First-principles data

r2SCAN shifted to the HSE06 gap+SOC predicts that PbCa3F2 (Cmcm) has a refractive index n along [100] at λ = 589 nm of 2.70, a nb(589 nm) of 4.14 and a refractive index for 589 nm light polarised parallel to the c-axis of 4.18.

r2SCAN shifted to the HSE06 gap predicts that ZrSnO4 (C2/c) has a nb(589 nm) of 2.08, a refractive index n for 589 nm light polarised at 29° to the c axis of 2.11 and a n(589 nm) at 13° from the a axis of 2.17.

r2SCAN shifted to the HSE06 gap+SOC predicts that BiK3P2S8 (P212121) has a refractive index n along [100] at λ = 589 nm of 2.41, a nb(589 nm) of 2.37 and a refractive index for 589 nm light polarised parallel to the c-axis of 2.49.

r2SCAN+rVV10 shifted to the HSE06 gap predicts that AlGaTe3 (Cc) has a RI (589 nm, ⊥ bc plane) of 3.34, a nb(589 nm) of 3.38 and a refractive index for 589 nm light polarised parallel to the c-axis of 3.77.

r2SCAN+U shifted to the HSE06 gap gives VMnF5 (C2/c) a refractive index for 589 nm light polarised parallel to the c-axis of 1.48, a nb(589 nm) of 1.54 and a RI (589 nm, ⊥ bc plane) of 1.59.

r2SCAN shifted to the HSE06 gap predicts that Ba2BiSbO6 (R-3) has an ordinary index no at 589 nm (E ⊥ c) of 2.24 and a refractive index for 589 nm light polarised parallel to the c-axis of 2.21.

r2SCAN shifted to the HSE06 gap predicts that InKS2 (R-3m) has an ordinary index no at 589 nm (E ⊥ c) of 2.44 and a refractive index for 589 nm light polarised parallel to the c-axis of 2.31.

r2SCAN+rVV10 shifted to the HSE06 gap gives Rb2Na2ThTe4 (C2/m) a refractive index n for 589 nm light polarised at 11° to the c axis of 2.55, a n(589 nm) at 32° from the a axis of 2.63 and a nb(589 nm) of 2.76.

r2SCAN shifted to the HSE06 gap gives LiLaP4O12 (C2/c) a refractive index nearly perpendicular to (100) at a wavelength of 589 nm of 1.58, a nb(589 nm) of 1.58 and a refractive index n for 589 nm light polarised at 5° to the c axis of 1.61.

r2SCAN+rVV10 shifted to the HSE06 gap gives C2H6N2O2 (P21/c) a nb(589 nm) of 1.48, a n(589 nm) at 19° from the a axis of 1.64 and a refractive index n for 589 nm light polarised at 17° to the c axis of 1.68.

r2SCAN shifted to the HSE06 gap predicts that ordered Sn0.5Ge0.5F3 (C2/m) has a refractive index n for 589 nm light polarised at 27° to the c axis of 1.67, a nb(589 nm) of 1.69 and a n(589 nm) at 46° from the a axis of 1.71.

r2SCAN shifted to the HSE06 gap gives GaLaBaO4 (P21/m) a nb(589 nm) of 1.87, a n(589 nm) at 47° from the a axis of 1.91 and a refractive index n for 589 nm light polarised at 29° to the c axis of 1.94.

r2SCAN shifted to the HSE06 gap gives Cu2ZrF8 (I222) a refractive index n along [100] at λ = 589 nm of 1.52, a nb(589 nm) of 1.53 and a refractive index for 589 nm light polarised parallel to the c-axis of 1.56.

r2SCAN+rVV10 shifted to the HSE06 gap predicts that Sc2SrSe4 (P2/m) has a refractive index (589 nm, nearly ⊥ ab plane) of 2.63, a nb(589 nm) of 2.89 and a n(589 nm) at 5° from the a axis of 2.97.

r2SCAN shifted to the HSE06 gap predicts that V2BiRb3O8 (P-3m1) has an ordinary index no at 589 nm (E ⊥ c) of 2.00 and a refractive index for 589 nm light polarised parallel to the c-axis of 2.02.

r2SCAN+U+rVV10 shifted to the HSE06 gap predicts that MnLi2I5 (Cm) has a RI at 589 nm (vibration direction 8° from b) of 1.44, a refractive index nearly perpendicular to (100) at a wavelength of 589 nm of 1.48 and a refractive index for 589 nm light polarised parallel to the c-axis of 1.96.

r2SCAN+rVV10 shifted to the HSE06 gap predicts that SrBa2Na4As4 (Immm) has a refractive index n along [100] at λ = 589 nm of 3.03, a nb(589 nm) of 3.24 and a refractive index for 589 nm light polarised parallel to the c-axis of 3.05.

r2SCAN shifted to the HSE06 gap gives Al2S3 (R-3c) an ordinary index no at 589 nm (E ⊥ c) of 2.62 and a refractive index for 589 nm light polarised parallel to the c-axis of 2.65.

r2SCAN shifted to the HSE06 gap predicts that Cs2TeO4 (Pnma) has a refractive index n along [100] at λ = 589 nm of 1.71, a nb(589 nm) of 1.69 and a refractive index for 589 nm light polarised parallel to the c-axis of 1.69.

r2SCAN shifted to the HSE06 gap+SOC gives K2LiAlBi2 (Ibam) a refractive index n along [100] at λ = 589 nm of 3.23, a nb(589 nm) of 3.35 and a refractive index for 589 nm light polarised parallel to the c-axis of 3.65.

r2SCAN+rVV10 shifted to the HSE06 gap gives C9H16Cl2NO8Pr (P-1) a n(589 nm) at 19° from the a axis of 1.61, a RI at 589 nm (vibration direction 19° from b) of 1.73 and a refractive index n for 589 nm light polarised at 17° to the c axis of 1.78.

r2SCAN+rVV10 shifted to the HSE06 gap predicts that ThLaN2I (P21/m) has a RI (589 nm, ⊥ bc plane) of 2.37, a nb(589 nm) of 2.49 and a refractive index for 589 nm light polarised parallel to the c-axis of 2.53.

r2SCAN+rVV10 shifted to the HSE06 gap predicts that Cs2HfCl8 (C2/m) has a refractive index for 589 nm light polarised parallel to the c-axis of 1.70, a nb(589 nm) of 1.70 and a RI (589 nm, ⊥ bc plane) of 1.92.

r2SCAN+rVV10 shifted to the HSE06 gap predicts that CuNd2RbSeS3 (Cmcm) has a refractive index n along [100] at λ = 589 nm of 2.60, a nb(589 nm) of 2.49 and a refractive index for 589 nm light polarised parallel to the c-axis of 2.75.